We ran HSE on La3Al5O12 garnet and found that its unit cell volume (160 atoms) is 1898 Å³. When LuCoIn5 [No. 123] is calculated with GGA-PBEsol, the cell volume V (7 atoms) is 147.1 Å³. When RbAgH3 [No. 139] is calculated with PET-OMat-S (machine-learned potential), the unit cell volume (Z = 4) is 327.2 Å³. We ran HSE06+D3(BJ) on C8H7BrO2Ru [P-1] and found that its volume of the conventional unit cell is 459.0 Å³ and its number of atoms in the cell is 38. When clathrate-I Ba4Au3Ge20 is calculated with HSE, the cell volume is 1277 Å³, the number of atoms in the cell is 54 and the volume per atom is 23.65 Å³. We ran HSE on BaSrBiTaO6 [P21] and found that its unit cell volume (Z = 2) is 323.6 Å³. We ran CHGNet 0.3.0+D3(BJ) (machine-learned potential) on Sb4Se3Te3 [Cm] (remark: doubtful: it relaxed to a cell whose proportions differ from the given one's by over 8%) and found that its volume of the unit cell is 575.3 Å³, its number of formula units Z is 2 and its volume per atom is 28.76 Å³. We ran HSE06+D3 on ZnMnTe2 [No. 160] and found that its unit-cell volume (hexagonal axes) is 348.1 Å³, its number of formula units Z is 3 and its volume per atom is 29.01 Å³. We ran GGA-PBEsol on SnTiO3 [No. 38] and found that its volume of the conventional unit cell is 124.1 Å³ and its number of formula units Z is 2. When Rh2NiIn3 [No. 164] is calculated with r²SCAN, the unit cell volume (Z = 2) is 193.2 Å³. We ran LDA+SOC on Fr2SbIBr4 [No. 107] and found that its unit cell volume is 628.4 Å³ and its number of atoms in the cell is 16. We ran LAK on MnS (manganese sulfide) [No. 119] and found that its volume of the conventional unit cell is 89.24 Å³, its number of formula units Z is 2 and its volume per atom is 22.31 Å³. We ran GGA-PBEsol on Cs2LiGaI6 [No. 123] and found that its volume of the unit cell (Z = 1) is 382.8 Å³. We ran GGA-PBEsol on SbNiO3 [No. 62] (remark: not the ground state; doubtful) and found that its unit-cell volume is 212.1 Å³ and its number of formula units Z is 4. When RbMgRhCl6 [No. 149] is calculated with r2SCAN+D3(BJ), the volume of the conventional unit cell (Z = 1) is 248.2 Å³ and the volume per atom is 27.57 Å³. When ScIrSi [No. 189] is calculated with GGA-PBEsol, the unit-cell volume is 138.5 Å³ and the number of atoms in the cell is 9. We ran LDA on Hf2TaWC4 [No. 12] and found that its volume of the conventional unit cell (Z = 2) is 177.2 Å³. When NbZr3N4 [No. 65] is calculated with LAK, the conventional cell volume (Z = 2) is 192.7 Å³. When MoReC2S2 [No. 10] is calculated with GGA-PBE, the unit cell volume (6 atoms) is 86.98 Å³. We ran r2SCAN+rVV10 on RuB4 (ruthenium tetraboride) [No. 58] and found that its cell volume V is 81.70 Å³ and its number of atoms in the cell is 10. We ran PET-OMat-S (machine-learned potential) on Ni3PdSiGe3 [No. 6] and found that its unit-cell volume (16 atoms) is 224.6 Å³. When Be4ZnSe5 [No. 160] is calculated with r²SCAN, the cell volume V (hexagonal axes) is 548.6 Å³ and the number of formula units Z is 3. We ran r²SCAN on Ca9Sn3N2 [No. 164] and found that its cell volume (Z = 1) is 359.1 Å³. When Mg2Ti(CN2)N2 [No. 119] is calculated with r2SCAN+rVV10, the unit-cell volume is 204.2 Å³ and the number of atoms in the cell is 16.